| Crystal | Symmetry | Method | Result |
|---|---|---|---|
| CsSnP | R3m | LDA | conventional cell volume (hexagonal axes, Z = 3) 283.6 Å³ |
| TaV5 | P-3m1 | BEEF-vdW | conventional cell volume (6 atoms) 86.08 Å³ |
| Mn6MgInC2 | Fm-3m | PET-OMat-S (machine-learned potential) | conventional cell volume (Z = 4) 477.9 Å³ |
| Li2MgS2Se2Si | C2 | GGA-PBEsol | conventional cell volume (Z = 2) 341.2 Å³ |
| Na3Hg2 | P42/mnm | r²SCAN | conventional cell volume 549.8 Å³; number of formula units Z 4 |
| cassiterite (tin dioxide) | - | LDA | conventional cell volume 70.34 Å³; number of formula units Z 2 |
| BaCaPt | F-43m | GGA-PBE | conventional cell volume 407.2 Å³; number of atoms in the cell 12; volume per atom 33.93 Å³ |
| Zn4Se3Te | P3m1 | GGA-PBE | conventional cell volume 199.9 Å³; number of formula units Z 1 |
| Se2Te3Zn5 | R3m | PET-OMat-S (machine-learned potential) | conventional cell volume (hexagonal axes) 815.3 Å³; number of atoms in the cell 30; volume per atom 27.18 Å³ |
| AlCuSe4Si | I-4 | r2SCAN+rVV10 | conventional cell volume 319.3 Å³; number of formula units Z 2; volume per atom 22.81 Å³ |
| Cs2K2P2Zn | R-3m | r²SCAN | conventional cell volume (hexagonal axes, 21 atoms) 813.0 Å³; volume per atom 38.71 Å³ |
| FrCsTiCl6 | F-43m | r2SCAN+D3(BJ) | conventional cell volume 1090 Å³; number of formula units Z 4 |